First-principles data

Q: What does DFT-r2SCAN give for LuGd₇O₁₂ (#24)?
A: The Gd 5d electron count per atom (filled states) is 1.2, the barycentre of the filled part of the Gd 5d band referenced to the valence band edge Ev is -2.15 eV, the Gd 4f electron count per atom (filled states) is 7.1, the barycentre of the filled part of the Gd 4f band referenced to the valence band edge Ev is -1.96 eV, the Lu 5d electron count per atom (filled states) is 1.2 and the barycentre of the filled part of the Lu 5d band referenced to the valence band edge Ev is -2.12 eV.